Computed values

| Crystal | Space group | Case | Theory | Remark | Result |
|---|---|---|---|---|---|
| rhombohedral Li(O₂)₄ | R3̄m | - | r²SCAN+rVV10 | - | mean Bader charge (Li) 0.91 e; mean Bader charge (O) -0.11 e |
| melt-quenched amorphous Al₂₅Si₁₂.₅O₆₂.₅ (at.%) | - | Vac_O, site-averaged | HSE06 hybrid DFT | this method missed its lab check; a learned potential made the glass; HSE06 spreads holes too much in silica; often inside a band | vertical level above valence band (charge 0 to +1) -0.04 eV; vertical level below conduction band (charge 0 to +1) 5.78 eV; vertical level above valence band (charge -1 to -2) 6.74 eV; vertical level below conduction band (charge -1 to -2) -1.00 eV |
| hexagonal CaZnGe | P6₃/mmc | (112̄0)-oriented surface, 4.2 Å thick | r2SCAN meta-GGA | - | surface electron affinity 3.2 eV |
| Cd2BeO3 | Cmc21 | Y on Cd's site, in the growth that favours it most | r²SCAN with HSE06 band edges | further charges may be stable | formation energy with Fermi level at valence band top (charge +1) -1.93 eV; formation energy with Fermi level at valence band top (charge 0) 0.19 eV |